According to r2SCAN meta-GGA, Zr2NiP [Amm2] has an ε_1 at 633 nm of 6.3 and an ε_2 at 633 nm of 21.
According to r2SCAN+U, Mo2O3 [R-3c] has a rate of change of the band gap with pressure of -14.4 meV/GPa, a calculated change in band gap per unit volumetric strain of 2.81 eV, a volume scaling exponent of the magnetic moment of 0.57 and a bulk modulus of elasticity of 195 GPa.
At the r2SCAN meta-GGA level, ScAuP2 [P4/nmm] shows a Sc 3d PDOS at E_F (states/eV/Sc atom) of 0.22, an Au 5d PDOS at E_F (states/eV/Au atom) of 0.097 and a P 3p PDOS at E_F (states/eV/P atom) of 0.40.
At the r2SCAN meta-GGA level, Cu3VSeS3 [R3m] (remark: signs depend on the cell's orientation) shows an electronic contribution to the Pockels coefficient r13 of 0.46 pm/V, an electronic contribution to the Pockels coefficient r51 of 0.46 pm/V, an electronic contribution to the Pockels coefficient r33 of 0.04 pm/V and an electronic contribution to the Pockels coefficient r22 of 0.25 pm/V.
At the HSE06 hybrid DFT level, the point defect Va_Zn in Zn3TeS2 [Cc] (site 4a at 0.04 0.24 0.5) shows a (0/2+) transition level above the valence band of 0.34 eV, a (0/2+) transition level below the conduction band of 2.24 eV, an acceptor ionization energy (1-/0) of 0.50 eV, a (1-/0) acceptor level below the conduction band of 2.08 eV, a (2-/1-) double acceptor level above the valence band of 0.86 eV and a (2-/1-) double acceptor level below the conduction band of 1.72 eV.
At the spin-polarised G₀W₀@r2SCAN level, SrV2O5 [Pmmn] (start: r²SCAN) shows a r²SCAN-based G₀W₀ offset of the lowest unoccupied d level above the conduction band edge of 0.00 eV.
At the r2SCAN meta-GGA level, CsCaAlF6 [Imma] shows an energy spacing of the two uppermost valence bands of 0.00 eV.
According to r2SCAN meta-GGA, LaRhSbO [P4/nmm] has an Im ε_inter at ħω = 0.5 eV of 9.4, an Im ε_inter at ħω = 0.75 eV of 7.2, an Im ε_inter at ħω = 1 eV of 7.2, an Im ε_inter at ħω = 1.25 eV of 5.8, an Im ε_inter at ħω = 1.5 eV of 5.6 and an Im ε_inter at ħω = 2 eV of 12.
According to MACE-MPA-0 (machine-learned potential), Pb5C2Ge3 [R3m] (at 4 GPa) has a lowest optical-branch frequency at the BZ center (negative for an imaginary mode) of 17.28 cm-1.
According to r2SCAN+rVV10, the CaAl2Si2-type BaMg2As2(10-11) surface [P-3m1] (Mg-terminated, with As beneath, from the bulk band edges) has a surface EA of 2.39 eV.
At the r2SCAN meta-GGA level, LaRhPdGa2 [I-4m2] shows a (ρλ)_max (worst transport axis) of 18.5 ×10⁻¹⁶ Ω m².
According to r2SCAN meta-GGA, RbGeB3O7 [Pna2_1] has a peak electromechanical coupling k² of the shear thickness mode of 0.9 %, a largest thin-film piezoelectric coefficient e_31,f of 0.14 C/m² and a maximum energy harvesting figure of merit of 0.4 GPa.
According to r2SCAN meta-GGA, MgAlO(PO4) [P2_1/c] has an RMS atomic displacement (P, a axis, 298 K) of 0.067 angstrom, a root mean square displacement (RMSD) of P along the crystallographic b axis at 298 K of 0.065 angstrom, a square root of the c-axis mean-square displacement (MSD) of P at 298 K of 0.071 angstrom, an RMS atomic displacement (O, a axis, 298 K) of 0.092 angstrom, a root mean square displacement (RMSD) of O along the crystallographic b axis at 298 K of 0.086 angstrom and a square root of the c-axis mean-square displacement (MSD) of O at 298 K of 0.090 angstrom.
At the r2SCAN meta-GGA level, Yb2Ru2O7 [Fd-3m] (at 600 K) shows a median mean free path (MFP) of heat-conducting phonons of 32 nm, a κ-weighted median phonon speed of 3.0 km/s and a median phonon lifetime (heat-carrying modes) of 8.0 ps.
According to rVV10, MoSeTe [P3m1] has a lowest optical-branch frequency at the BZ center (negative for an imaginary mode) of 112.4 cm-1.
At the r2SCAN meta-GGA level, HfCuAu [P4/mmm] shows a total magnetic moment per atom of 0.00 Bohr magnetons per atom.
According to r2SCAN meta-GGA, Ca2Pt4AgSb3 [P-4m2] has a hyperbolic bandwidth of 0.00 eV and an average interband contribution to Im(ε) in the 800–2500 nm range of 22.
According to r2SCAN+rVV10, NH4H2PO4 [P2_12_12_1] has an EFG V_zz (N) of 0.65 ×10²¹ V/m², an asymmetry parameter of the electric field gradient at N of 0.84, an absolute value of the nuclear quadrupole coupling constant of nitrogen of 0.322 MHz, a highest-frequency N NQR line of 0.309 MHz, an EFG V_zz (P) of -3.71 ×10²¹ V/m² and an asymmetry parameter of the electric field gradient at P of 0.79.
At the r2SCAN with HSE06 band edges level, the point defect Sc_i in orthorhombic perovskite YScO3 (remark: further charges may be stable) shows a (2+/3+) triple donor level above the valence band of 4.24 eV, a (2+/3+) triple donor level below the conduction band of 2.09 eV, a (1+/2+) double donor level above the valence band of 4.62 eV, a (1+/2+) double donor level below the conduction band of 1.71 eV, a (0/1+) donor level above the valence band of 5.25 eV and a donor ionization energy (0/1+) of 1.08 eV.
According to HSE06 hybrid DFT, LuNi2B2C [I4/mmm] (+1% uniaxial strain along [001]) has a density of states within about 0.2 eV of the Fermi energy of 0.409 states/eV per atom, an elastic strain energy of 0.492 meV atom⁻¹ and a uniaxial stress (tension positive) of 1.984 GPa.
At the r2SCAN meta-GGA level, MnGa2TeS3 [P1] shows a mean net atomic charge of Mn from Bader analysis of 1.18 e, a mean net atomic charge of Ga from Bader analysis of 1.16 e, a mean net atomic charge of Te from Bader analysis of -0.54 e and a mean net atomic charge of S from Bader analysis of -0.98 e.
At the r2SCAN meta-GGA level, Ba2Pd6SnSb [C2/m] (remark: metallic, and in good metals electrons carry most of the heat) shows a B/G ratio of 2.53, a speed of sound (longitudinal) of 3.60 km/s, a transverse speed of sound of 1.83 km/s, an average acoustic velocity of 2.05 km/s, a Debye temperature of 212 K and a κ_ph,min of 0.49 W/(m·K).
At the r2SCAN meta-GGA level, CaO [P6_3/mmc] shows a mean onsite force constant of the calcium atoms of 162 N/m and a mean onsite force constant of the oxygen atoms of 130 N/m.
According to r2SCAN meta-GGA, Na3Zn2PtO6 [C2/m] has a DOS at the Fermi level (SOC included) of 0.53 per eV per atom and a cohesion energy calculated with SO coupling of 3.80 eV per atom.